## LaYAgAl in P4mm
DFT (PBEsol) results
c$_{13}$: 55.09 GPa
c$_{33}$: 89.45 GPa
c$_{44}$: 33.64 GPa
Poisson's ratio (Hill): 0.309
polycrystalline longitudinal elastic wave velocity v$_{l}$: 3.989 km/s
shear sound speed (polycrystalline): 2.098 km/s

## tetragonal scheelite LuNbO$_{4}$, O interstitial
r2SCAN with HSE06 band edges results
trap level E$_{t}$ − E$_{v}$ (2+/1+): 0.80 eV
trap depth E$_{c}$ − E$_{t}$ (2+/1+): 4.55 eV
trap level E$_{t}$ − E$_{v}$ (1+/0): 0.98 eV
trap depth E$_{c}$ − E$_{t}$ (1+/0): 4.37 eV
trap level E$_{t}$ − E$_{v}$ (0/2-): 2.55 eV
trap depth E$_{c}$ − E$_{t}$ (0/2-): 2.81 eV

## Ag1 B1 Ba2 Pd6 in #166
DFT (r2SCAN) results
2p-projected electron count per B site in the occupied bands: 2.3
boron 2p band centre (filled states only, Fermi level at zero): -4.72 eV

## Ac3 Cu1 Mn2 O9 in #164
r2SCAN+U results
plasma energy: 1.80 eV
√⟨v_F²⟩: 5.02 ×10⁵ m/s
ρλ: 81.2 ×10⁻¹⁶ Ω m²
smallest principal plasma frequency: 1.63 eV
highest plasma frequency ω$_{p}$ in any direction: 1.88 eV
best-axis ρλ: 74.4 ×10⁻¹⁶ Ω m²

## Cl4 Cu2 Li1 Rb1 in #23
r2SCAN+rVV10 results
calculated energy gap: 2.50 eV

## Ti3Si5 in P-62m
DFT (r2SCAN) results
ab-plane electron-phonon resistivity at 300 K: 73.91 micro-ohm cm
c-axis electron-phonon resistivity at 300 K: 89.44 micro-ohm cm
electron-phonon coupling constant λ: 0.792
electron mean free path at 300 K: 3.199 nm

## ZnO (0001) contacted by NbB
DFT (r2SCAN) results
γ$_{int}$: -0.27 J/m2

## Ag2InGaSe4 in I-4, Ag vacancy, site 2c at 0 0.5 0.25, in the growth that favours it most
r2SCAN+rVV10 with HSE06 band edges results
formation energy ΔE$_{f}$ with the Fermi level at the center of the bandgap: 0.18 eV

## TiAl(101) on TiAl-ended Ti3AlC(001) (antiperovskite structure)
r2SCAN+rVV10 results
interfacial work of separation: 2.97 J/m2
W$_{adh}$ (upper limit 2 × metal surface energy): 2.97 J/m2
equilibrium contact angle: 63.1 deg
interfacial spacing d: 2.30 Å

## As1 Cu1 O4 in #12, O-site C, Wyckoff position 4i (0.44, 0, 0.14)
r2SCAN+rVV10 with HSE06 band edges results
remark: further charges may be stable
emission FWHM at 300 K for hole capture in charge state +1: 0.36 eV

## Au8 Fe1 in #139
EAM (force field) results
volume: 16.3 Å3/atom

## Mn1 Sn2 in #140
DFT (r2SCAN) results
shear modulus of elasticity: 42 GPa
tensile modulus: 101 GPa

## Bi2 Br1 In1 O4 in #123
DFT (r2SCAN) results
mean net atomic charge of Bi from Bader analysis: 1.85 e
mean net atomic charge of In from Bader analysis: 2.01 e
mean net atomic charge of O from Bader analysis: -1.25 e
mean net atomic charge of Br from Bader analysis: -0.73 e

## SrPd2Sb in Pna21, 121Sb Mössbauer spectrum
DFT (r2SCAN) results
chemical isomer shift of antimony with respect to InSb: 1.82 mm/s
Sb quadrupole interaction eQV_zz: -6.20 mm/s
electric field gradient V$_{zz}$ at Sb: 14.1 ×10²¹ V/m²
electric field gradient asymmetry η at the antimony nucleus: 0.42

## LiLa(CO3)2 in C2/c, at 600 K
DFT (r2SCAN) results
frequency at 50% cumulative lattice thermal conductivity for 100 nm grains: 62 1/cm
frequency at 90% cumulative lattice thermal conductivity for 100 nm grains: 241 1/cm

## R3m Sb2TeSe2(0001) on I-42m Zr3GeO8(001)
r2SCAN+rVV10 with HSE06 band edges results
VBO (Sb$_{2}$TeSe$_{2}$ relative to Zr$_{3}$GeO$_{8}$): 3.42 eV
CBO (Sb$_{2}$TeSe$_{2}$ relative to Zr$_{3}$GeO$_{8}$): -1.79 eV

## Al2 Cu2 S1 Se3 in #5, Al-site Si
hybrid DFT (HSE06) results
trap level E$_{t}$ − E$_{v}$ (1+/1-): 1.91 eV
trap depth E$_{c}$ − E$_{t}$ (1+/1-): 0.55 eV

## Be1 Cl2 H12 N4 in #33
r2SCAN+rVV10 results
distance to the convex hull: 0.0 meV per atom
cohesive energy E$_{c}$: 3.56 eV per atom
volumetric mass density: 1.37 g/cm^3

## Ba2Pd3Ga in Cmcm
DFT (r2SCAN) results
absorption cross section per unit volume of a small sphere in water from 400 to 700 nm: 20 μm²/μm³
absorption cross section per unit volume of a small sphere in water from 700 to 1350 nm: 6.4 μm²/μm³

## YSc2MgGa4 in R-3m
DFT (r2SCAN) results
Sc–Ga nearest-neighbor distance: 2.85 Å
Mg–Ga nearest-neighbor distance: 2.92 Å
Y–Ga nearest-neighbor distance: 2.96 Å

## Cd1 Te2 Zn1 in #8
r2SCAN and r2SCAN+rVV10 results
maximum Pockels coefficient r$_{max}$: 5.39 pm/V
max. electro-optic FOM (n³r): 116 pm/V
maximum electro-optic figure of merit n³r/ε (ε along the field): 11.0 pm/V

## PtPb in P63/mmc, (0001) surface, ending in half a plane of Pt over Pb
DFT (r2SCAN) results
shift of the outer Pt atoms toward the vacuum, relative to the slab midplane: -0.40 Å

## Na2PdCr2O8 in P-1
DFT (r2SCAN) results
CBM effective mass: 2.00 m_0

## Al5 Ni1 Y3 in #189
DFT (r2SCAN) results
ε$_{2}$ at 3 eV excluding the intraband (Drude) term: 15
ε$_{2}$ at 5 eV excluding the intraband (Drude) term: 8.3

## monoclinic Ga$_{2}$O$_{3}$, complex formed by Ga-site Al and O-site C
DFT (r2SCAN) results
remark: Al_Ga–C_O(+2) has rearranged away from the named sites; the host may rearrange around Al_Ga–C_O(+2)
metastable trap level E$_{t}$ − E$_{v}$ (3+/2+): 1.33 eV
metastable trap level E$_{t}$ − E$_{v}$ (2+/1+): 1.69 eV

## pyrite-type PtP$_{2}$
hybrid DFT (HSE06) results
formation enthalpy: -0.85 eV per atom

## La3Ni2Si2N3 in I4/mmm
DFT (r2SCAN) results
incompressibility: 145 GPa

## Cd2Ta2O7 in Fd-3m, W on Ta's site
a hydrogen-like model (on r2SCAN's band mass) results
remark: a hydrogen-like estimate
donor level below the CBM (HSE06): 0.00 eV
deepest defect energy level above the VBM or below the CBM, whichever is closer (DFT-HSE06): 0.00 eV

## H6 Na4 Ru1 in #167
DFT (r2SCAN) results
E(VB) − E(VB−1): 0.00 eV

## Ca2 Cl6 V1 in #12
r2SCAN+U+rVV10 results
E$_{exf}$ per unit area: 10.8 meV Å⁻²

## D88 Ti$_{5}$Si$_{3}$ (10-10)/C-type Dy$_{2}$O$_{3}$ (110)
r2SCAN+rVV10 results
remark: this method failed a lab check: work of separation
interfacial work of separation: 2.15 J/m2

## In3 Se2 Te2 in #12
r2SCAN+rVV10 results
electronic density of states N(E$_{F}$) with SO coupling: 0.21 per eV per atom